DFT results

Rb2NaCaBr5 (Cmc21) by r2SCAN+rVV10 → a-axis hole effective mass 6.3 m₀, hole effective mass along the c axis 24 m₀
NbCuGeSi (P4/nmm) by r2SCAN → density of states at the Fermi level 0.22 per eV per atom
Y2NiTiO6 (P21/c), at 600 K by r2SCAN+U → third-order anharmonic force in classically sampled thermal configurations as a percent of the harmonic force 20, percent 4-phonon contribution to τ⁻¹ of heat-carrying phonons 12, 100 × κ_C/(κ_P + κ_C) 25
W3Au (Pm-3n), +1.6% uniaxial strain along [111] by HSE06 → V/N 15.9 Å^3/atom
BaMg2MnH8 (P42/mmc) by r2SCAN shifted to the HSE06 gap → calculated excess of the optical onset over the energy gap 0.65 eV, lowest photon energy with direct absorption coefficient α_dir ≥ 10 μm⁻¹ 4.28 eV, α at 589 nm (direct transitions only) 0.00 per μm, ideal solar cell efficiency η (thickness L = 0.5 μm, direct absorption) 6.3 %
Ac2MnN4 (P21/m) by r2SCAN → Mn spin moment magnitude (with SOC) 0.81 μ_B, net spin magnetic moment including spin–orbit interaction 1.00 μB per formula unit
SrMgAu2Zn2 (P-3m1), (11-20) slab, 4.5 Å film by PBEsol → workfunction 3.81 eV
KCa2NpBr8 (P2/m) by r2SCAN+rVV10 → energy above hull (E_hull) 65 meV/atom, cohesive energy (E_coh) 3.92 eV/atom, mass density 3.99 g cm⁻³
Sc4Pb2O (I4/mmm) by r2SCAN → V/N 20.8 Å^3/atom
NdSb2O4Cl (P4/mmm) by N12 → V/N 15.8 Å^3/atom
Ra2PdO3 (Immm), (010) slab, 8.2 Å film by r2SCAN → surface ionization potential (IP) 2.81 eV
Sr2YAlS5 (Cmc21), at 300 K by r2SCAN → third-order anharmonic force in classically sampled thermal configurations as a percent of the harmonic force 19, percent 4-phonon contribution to τ⁻¹ of heat-carrying phonons 10, 100 × κ_C/(κ_P + κ_C) 7
Cs2NpBr6 (Fm-3m), (111) surface, 6.3 Å film by PBEsol (remark: doubtful: the run may have ended in a false, metastable or unconverged electronic or spin state) → conduction band minimum below the vacuum level 4.72 eV
LaGaTe2 (P21/m) by r2SCAN+rVV10 → elastic stiffness constant C11 112 GPa, elastic stiffness constant C12 24.7 GPa, elastic stiffness constant C13 30.4 GPa, elastic stiffness constant C22 74.9 GPa, elastic stiffness constant C23 37.7 GPa, elastic stiffness constant C33 86.9 GPa
C28H34N8O4Se2 (P-1) by r2SCAN+rVV10 → m*_DOS (electrons) 8.7 m₀, conduction band effective density of states N_c at 300 K 6.4e+20 per cm³, energy difference between the first and second conduction bands 0.00 eV, effective mass of a hole (m*_h) 7.4 m₀, m_dh* 6.1 m₀, effective density of states at the valence band edge at 300 K 3.8e+20 per cm³
RbNaAlF6 (P312) by r2SCAN → site-resolved magnetic moment (F) 0.16 μ_B
Ta2Ru3Co3 (P-4m2), iron on the cobalt site (Fe(Co)) (next to 4 Co, 4 Ru and 4 Ta), 1 in 12 by r2SCAN → N(E) within ~0.4 eV of E_F 0.836 states/eV per atom, spin polarisation near the Fermi level -39.26 %, total spin moment m_s of the cell 19.42 μ_B, maximum site-projected spin moment 2.701 μ_B
NaMnAsO4 (I-4), spins parallel by DD-RSH-CAM → calculated band gap 5.98 eV
Ca2PdPt3Ge4 (P-4m2) by r2SCAN → free-carrier plasma frequency 4.74 eV, RMS Fermi velocity 6.15 ×10⁵ m/s, ρλ 13.8 ×10⁻¹⁶ Ω m², lowest free-carrier plasma energy 2.52 eV, plasma frequency along the direction where it is highest 5.53 eV, resistivity–mean free path product along the best axis 10.1 ×10⁻¹⁶ Ω m²
aluminum selenide (Cc), native aluminum interstitial (Al(i)), in the growth that favours it most by r2SCAN with HSE06 band edges (remark: further charges may be stable) → defect formation energy at the valence band maximum (q = +3) -2.02 eV, defect formation energy at the valence band maximum (q = +2) -0.32 eV, defect formation energy at the valence band maximum (q = +1) 0.53 eV, defect formation energy at the valence band maximum (q = 0) 2.92 eV, defect formation energy at the valence band maximum (q = -1) 5.25 eV, defect formation energy at the valence band maximum (q = -2) 8.41 eV
Ag2ZnO4 (I41/a), oxygen vacancy (V(O)) by r2SCAN with HSE06 band edges (remark: further charges may be stable; The perfect crystal gains by a distortion that a defect or a carrier set off in another calculation, so it is probably unstable at 0 K, and these numbers are for the undistorted form) → ZPL position for hole capture by a center of charge 0 1.10 eV, Franck–Condon shift for hole capture at charge 0 0.25 eV, mean phonon energy of the q → q + 1 hole-capture transition with q = 0 21 meV, classical energy barrier for hole capture by multiphonon emission at charge 0 0.73 eV, luminescence band maximum for radiative capture of a hole by the defect with charge 0 0.85 eV, 300 K emission peak width (FWHM) for capture of a VBM hole by the 0 charge state 0.27 eV
C6H6BFO2 (P21/c) by r2SCAN+rVV10 → bulk modulus B 15 GPa
TiInSn (Cmcm) by PBEsol → Debye temperature from elastic constants 312.7 K
Mg2HfS4 (P4122) by r2SCAN → shear modulus G 28.3 GPa, E-modulus 75.2 GPa, lateral contraction ratio ν 0.33, mass density 3.93 g cm⁻³, inverse volume compressibility 72.5 GPa, universal elastic anisotropy (A_U) 0.95
barium aluminate (Ama2), +2% biaxial strain in the (001) plane by HSE06 → calculated band gap 5.53 eV; vs expt.: unstrained BaAl2O4 (P63): band gap 5.8 eV (approximate)
Li3Ti2V3O10 (C2/m) by r2SCAN+U → calculated band gap 1.10 eV
CaCoNiGa2 (P42/mmc), on the lattice of CaCoNiSi2 by HSE06 → N(E) within ~0.2 eV of E_F 0.370 states/eV per atom
RaPuO4 (Pbcm) by r2SCAN+U → Pu spin moment magnitude (with SOC) 1.73 μ_B, net spin magnetic moment including spin–orbit interaction 1.89 μB per formula unit
Ca2Ru7O18 (P-1) by r2SCAN → energy above hull (E_hull) 48 meV/atom, cohesive energy (E_coh) 5.13 eV/atom, mass density 5.75 g cm⁻³
RbZnIn2Br5 (I4/mcm) by r2SCAN+rVV10 → average volume of rubidium atoms by Bader partitioning 27.5 Å3, average volume of zinc atoms by Bader partitioning 13.4 Å3, average volume of indium atoms by Bader partitioning 28.5 Å3, average volume of bromine atoms by Bader partitioning 36.1 Å3
antifluorite rubidium oxide by harmonic phonons in HSE06 (as a correction to r2SCAN's) → average vibrational frequency calculated with the HSE06 hybrid functional 119 1/cm, E_ZPE from HSE06 phonons 22.2 meV/atom, lowest HSE06 phonon frequency among modes that double the primitive cell (negative if imaginary) 14.4 1/cm, upper limit of the phonon spectrum calculated with HSE06 295 1/cm
Y2TiAl3 (R-3m) by r2SCAN + spin-orbit coupling → Ti orbital moment for magnetization along the a axis -0.008 μ_B